DFT results

Rb2Li2GeO4 (space group P-1, triclinic) was studied in r²SCAN, quasi-harmonic to first order, at constant pressure, with the electrons' part, if any, where its constant-pressure heat capacity C_p at room temperature computed with the r2SCAN functional equals 182.7 J/(mol K).